First-principles data

When L10 NiPt [P4/mmm, no. 123] is calculated with vdW-DF, the unit cell volume is 28.07 Å³ and the number of atoms in the cell is 2.

We ran PBEsol on PtCdAgZn [P4mm, no. 99] and found that its unit cell volume is 65.08 Å³, its number of atoms in the cell is 4 and its volume per atom is 16.27 Å³.

When BaAl2Zr2O8 [P-3, no. 147] is calculated with LAK, the unit cell volume (Z = 1) is 233.3 Å³.

We ran PBEsol on Nb4W3 [R-3m, no. 166] and found that its unit cell volume (hexagonal axes) is 347.5 Å³ and its number of formula units Z is 3.

We ran r2SCAN on SrBiO3 [P21/c, no. 14] and found that its unit cell volume is 310.0 Å³ and its number of formula units Z is 4.

We ran PET-OMat-S (machine-learned potential) on TiBiFe2O6 [R3, no. 146] and found that its unit cell volume (hexagonal axes) is 364.6 Å³ and its number of atoms in the cell is 30.

We ran r2SCAN on manganese gallium nitride [Pm-3m, no. 221] and found that its unit cell volume is 63.70 Å³ and its number of atoms in the cell is 5.

When Cu2CoAl4 [P4/mmm, no. 123] is calculated with PBEsol, the unit cell volume is 94.76 Å³ and the number of atoms in the cell is 7.